Calculated properties

intermetallic CaRhSn<sub>5</sub> (P4/mmm)
functional: LDA
conventional cell volume: 161.7 Å³
number of formula units Z: 1
volume per atom: 23.10 Å³

intermetallic V<sub>2</sub>Cu<sub>5</sub>Ni (P-4m2)
functional: r²SCAN
conventional cell volume (8 atoms): 94.24 Å³
volume per atom: 11.78 Å³